According to r²SCAN+U, MnPaSbO6 in P-31c has an E_hull of 177 meV per atom, a calculated density of 7.01 g/cm^3 and a formation enthalpy with spin-orbit coupling of -2.510 eV/atom.

According to DFT-r2SCAN, Mn2FeAl in Pmmm has a stiffness coefficient c44 of 118 GPa, a stiffness coefficient c55 of 118 GPa and a stiffness coefficient c66 of 94.1 GPa.

According to DFT-r2SCAN, the (100) surface of PtAsP in P213 has a VBM depth below vacuum of 5.37 eV.

According to DFT-r2SCAN, chromium diarsenide in Pnnm has an As–As nearest-neighbor distance of 2.44 Å and a closest Cr–As contact distance of 2.50 Å.

At the DFT-HSE06 level, Fr2AgF8 in I4/mmm shows a calculated E_gap of 2.36 eV.

According to DFT-r2SCAN, CsSmO2 in P63/mmc has a me* in the ab plane of 0.44 m₀ and an electron effective mass me* along the c direction of 0.69 m₀.

According to DFT-r2SCAN, Cs2KIF8 in I-4m2 has a closest I–F contact distance of 2.13 Å, a closest K–F contact distance of 2.86 Å and a closest Cs–F contact distance of 2.91 Å.

At the r²SCAN+rVV10 level, Rb4SnGeSe6 in P1 shows a formation energy of -1.04 eV/atom.

At the DFT-HSE06 level, BaPt2S4 in P21/m shows a calculated minimum direct band gap of 2.31 eV, a calculated SOC-corrected band gap of 2.13 eV and a calculated minimum direct band gap with spin-orbit coupling of 2.27 eV.

According to r²SCAN with HSE06 band edges, an Al3Pt/a-Al2O3 stack (remark: a learned potential made the glass; doubtful) has a p-type SBH of 4.685 eV.

At the DFT-r2SCAN level, CoPt4 in I4/mmm (no spin) (remark: doubtful: it includes the strain energy of another functional's geometry) shows an energy relative to the ferromagnetically initialized state of 713.3 meV per Co atom.

According to DFT-r2SCAN, BaSiP2O8 in C2/m (at 6 GPa) has a calculated E_gap of 6.53 eV.

According to DFT-r2SCAN, Y6Sc2O in Fm-3m has a calculated density of 4.334 g/cm^3, a mean distance to the closest neighbouring atom of 2.647 Å, a lattice parameter along the a axis of 9.932 Å and an average distance from the Sc site to its 12 nearest neighbors of 3.513 Å.

According to DFT-r2SCAN, BaMg3(CO3)4 in R32 (at 600 K) has a κL ∥ a (within one 100 nm grain) of 1.6 W/m·K, an intragrain lattice thermal conductivity along b for a grain size of 100 nm of 1.6 W/m·K and a lattice contribution to the thermal conductivity along c within one grain of size 100 nm of 1.2 W/m·K.

At the DFT-r2SCAN level, type-I clathrate Si in Pm-3n (at 600 K) shows a median mean free path of heat carriers of 350 nm, a median velocity of the phonons responsible for heat conduction of 4.5 km s⁻¹ and a κ-weighted median phonon relaxation time of 65 ps.

At the r²SCAN+U level, Rb2LiVCl6 in C2/m shows an E_hull of 0.0 meV per atom and a calculated density of 2.92 g/cm^3.

According to r²SCAN+rVV10, NaLiGe2Cl6 in R3 has a me* of 1.30 m₀.

At the r²SCAN+U level, HgInUBr6 in P-31c shows an energy separation to the next valence band of the same spin of 0.00 eV.

According to r²SCAN + spin-orbit coupling, holes in Pd2As in Cmc21 (remark: The undoped crystal's own electrons and holes change the coefficient by 10 μV/K or more up to 10²¹ per cm³ at 300 K, up to 10²¹ at 600 K and up to 10²¹ at 900 K, and the second set's often at heavier doping and lower temperature too. Those values, of which some even have their sign reversed, hang on the overlap, and on giving electrons and holes the same relaxation time. r2SCAN can close a real gap. HSE06 gives these bands no gap) has a S (300 K, doping 1e+18 cm⁻³) of -8 μV/K, a S (300 K, doping 1e+19 cm⁻³) of -8 μV/K, a S (300 K, doping 1e+20 cm⁻³) of -8 μV/K and a S (300 K, doping 1e+21 cm⁻³) of -4 μV/K.

According to r²SCAN+rVV10, C6H11NO2 in P21/c has a closest H–O contact distance of 0.99 Å, a closest H–N contact distance of 1.02 Å, a closest C–H contact distance of 1.09 Å, a closest C–O contact distance of 1.24 Å and a closest C–N contact distance of 1.34 Å.

According to BLYP, Hf4PtZn in Cmmm (remark: doubtful: it includes the strain energy of another functional's geometry) has a formation energy of -0.49 eV/atom.

According to r²SCAN+rVV10 with HSE06 band edges, a vacancy on the Si sublattice in Ge2SiAs3 in C2/m (at the allowed chemical potentials that minimize its formation energy) (remark: further charges may be stable) has a defect formation energy ΔHD,q (q = 0, EF = EV) of 1.41 eV, a defect formation energy ΔHD,q (q = -1, EF = EV) of 1.97 eV and a defect formation energy ΔHD,q (q = -2, EF = EV) of 2.81 eV.

According to DFT-HSE06, dimolybdenum nitride in P-31m (remark: doubtful: it includes the strain energy of another functional's geometry) has a formation energy of -0.24 eV/atom. In experiments on Mo2N (phase not stated), the formation enthalpy is -19.5 kcal/mol (298 K).

According to DFT-r2SCAN, Mn23B2C4 in Imm2 has a resistivity–mean free path product along the worst axis of 51.8 ×10⁻¹⁶ Ω m² and a spin polarization P of the electric current of -8 %.

According to DFT-r2SCAN, Sr4Ca3Pd2 in C2/m has a net magnetization of 0.00 Bohr magnetons per atom.

According to r²SCAN shifted to the HSE06 gap, KNa3Al4Ge4O16 in P21 has a long-wavelength refractive index of 1.58, an electronic dielectric constant of 2.50, a RI at 589 nm of 1.59, a long-wavelength birefringence of 0.007, a birefringence (λ = 589 nm) of 0.007 and an Abbe's number of 59.

At the DFT-r2SCAN level, NiInSn in F-43m shows a calculated SOC-corrected band gap of 0.00 eV.

At the DFT-r2SCAN level, Mn2AlSi in Pmmm shows a Mn 3d projected DOS at the Fermi level (states/eV per Mn atom) of 0.55, an Al 3p projected DOS at the Fermi level (states/eV per Al atom) of 0.11 and a Si 3p projected DOS at the Fermi level (states/eV per Si atom) of 0.094.

At the r²SCAN+rVV10 level, the (110) surface of In3AlCl6 in Cmc21 shows a surface energy γ of 0.11 J m⁻².

According to r²SCAN+rVV10, C12H10Cl2HgN4O2 in P2/c has an energy separation between the two highest valence bands of 0.00 eV.

At the DFT-HSE06 level, PbHg2O4 in C2/m shows a calculated minimum direct band gap of 1.46 eV, a calculated SOC-corrected band gap of 0.95 eV and a calculated minimum direct band gap with spin-orbit coupling of 1.47 eV.

At the WC level, BaAl2ZrO6 in R32 shows a calculated direct gap Eg,dir of 3.127 eV.